DFT results

Calculations on YTi<sub>4</sub>N<sub>6</sub> (space group Cmcm, orthorhombic) with r²SCAN yield a shear modulus of elasticity of 159 GPa, a Young's modulus E of 391 GPa, a Poisson ratio of 0.23, a density of 5.24 g/cm3, an inverse volume compressibility of 236 GPa and a universal anisotropy factor A<sub>U</sub> of 0.13.

With r²SCAN, we obtain for Y<sub>5</sub>Ir<sub>2</sub>Te<sub>2</sub> (space group Cmce, orthorhombic) a shear modulus of elasticity of 29 GPa and a Young's modulus E of 76 GPa.

Calculations on K3NaCr2O8 (space group P-3m1) with r²SCAN yield a shear modulus of elasticity of 19.8 GPa, a Young's modulus E of 49.8 GPa, a Poisson ratio of 0.26, a density of 2.82 g/cm3, an inverse volume compressibility of 34.6 GPa and a universal anisotropy factor A<sub>U</sub> of 0.64. As measured, K3NaCr2O8 (P-3m1) has a density of 2.767 g/cm³ (hexagonal).

With r2SCAN+rVV10, we obtain for Sr<sub>2</sub>NiZn (space group R3m, rhombohedral) a shear modulus of elasticity of 10.6 GPa, a Young's modulus E of 27.9 GPa, a Poisson ratio of 0.32, a density of 4.04 g/cm3, an inverse volume compressibility of 24.9 GPa and a universal anisotropy factor A<sub>U</sub> of 1.8.

Calculations on CaAu5In (space group I-4m2) with r²SCAN yield a shear modulus of elasticity of 19.3 GPa, a Young's modulus E of 54.7 GPa, a Poisson ratio of 0.41, a density of 13.5 g/cm3, an inverse volume compressibility of 106 GPa and a universal anisotropy factor A<sub>U</sub> of 2.1.

Calculations on HgCdTe<sub>2</sub> (space group P-4m2, tetragonal) with r2SCAN+rVV10 yield a shear modulus of elasticity of 13.4 GPa, a Young's modulus E of 36.5 GPa, a Poisson ratio of 0.36, a density of 6.80 g/cm3, an inverse volume compressibility of 42.9 GPa and a universal anisotropy factor A<sub>U</sub> of 1.2.

Calculations on Hf4AlP (space group I422) with r²SCAN yield a shear modulus of elasticity of 94.2 GPa, a Young's modulus E of 230 GPa, a Poisson ratio of 0.22, a density of 11.4 g/cm3, an inverse volume compressibility of 139 GPa and a universal anisotropy factor A<sub>U</sub> of 0.10.

Calculations on Nb<sub>4</sub>Co<sub>2</sub>N (space group Fd-3m, cubic) with r²SCAN yield a shear modulus of elasticity of 103 GPa and a Young's modulus E of 270 GPa.